[a learned potential, harmonic, on a structure that the potential relaxed and DFT didn't] BaRh2Ge4S6 (space group Pbca): ω_upper/ω_lower of the lowest phonon gap (MLIP, 1 if none) = 1.12, zero-point vibrational energy (ZPVE) from a machine-learning interatomic potential = 41.3 meV atom⁻¹, S_vib (298 K, MLIP) = 359 J/(mol K)
[a learned potential, harmonic, on a structure that the potential relaxed and DFT didn't] Li4Mn2Ti3V3O16 (space group P1): ω_upper/ω_lower of the lowest phonon gap (MLIP, 1 if none) = 1, zero-point vibrational energy (ZPVE) from a machine-learning interatomic potential = 74.8 meV atom⁻¹, S_vib (298 K, MLIP) = 442 J/(mol K)